With PBEsol+DMFT, we obtain for a (001) slab of Ti-Co compound Ti₂Co₇ (thickness ≈ 12 Å, Ir substituted for the outermost Co) a largest long-lived d-shell local moment in the paramagnetic state of 0.515 μ_B, a largest equal-time local magnetic moment of any d shell of 1.610 μ_B and a mass enhancement m*/m of 1.587.

With r2SCAN with HSE06 band edges, we obtain for Nb on Ti's site in geikielite (MgTiO3) (space group R-3) an unpaired-spin count for q = +1 of 0.00 and an unpaired-spin count for q = 0 of 1.

Calculations on the Au-Cu-Sn compound Au₂CuSn₄ (space group C2/m, #12) (at p = 0.5 GPa) with DFT (PBEsol) yield an average volume per atom of 21.9 Å³/atom.

Calculations on CsMn₂SbCl₈ (space group R32, #155) with HSE06 hybrid DFT yield a maximum magnitude of the atomic-sphere moment μ(Mn) of 4.27 μ_B.

With PBEsol+SOC, we obtain for the Zr-Fe-Cu compound Zr₄FeCu₃ (space group P4/mmm, #123) a magnetization M of 0.14 Bohr magnetons per atom.

Calculations on ordered Sn₀.₇₅Ge₀.₂₅O₂ (space group Immm, #71) with DD-r2SCANH with spin-orbit coupling yield a smallest vertical gap relative to the band gap Eg, both from DD-r2SCANH of 0.00 eV.

With r2SCAN+rVV10, we obtain for Cs₂PoBr₄Cl₂ (space group I4/mmm, #139) a hole effective mass in the ab plane of 1.1 m0 and a c-axis hole mass mh,c of 31 m0.

With r2SCAN+U, we obtain for lead iron plutonium oxide (PbFePuO₅) (space group C2/c, #15) a Vzz at the Pb nucleus of 29.6 ×10²¹ V/m², a Pb-site field-gradient asymmetry parameter of 0.39, a Vzz at the Fe nucleus of 2.46 ×10²¹ V/m² and a Fe-site field-gradient asymmetry parameter of 0.41.